Simulation summary

* BaZn2InSn (space group P4/nmm): r2SCAN meta-GGA electrons per atom (filled shells, In 5p) 2.7, band centre from the Fermi level (filled shells, In 5p) -2.46 eV, electrons per atom (filled shells, Sn 5s) 1.7, band centre from the Fermi level (filled shells, Sn 5s) -7.45 eV, electrons per atom (filled shells, Sn 5p) 4.0, band centre from the Fermi level (filled shells, Sn 5p) -2.30 eV
* tetragonal iron digermanide (space group I4/mcm): r2SCAN meta-GGA largest spin moment within a sphere 2.08 μB [expt.: ordered moment 1 μB (for Fe, 4.2 K, approximate)]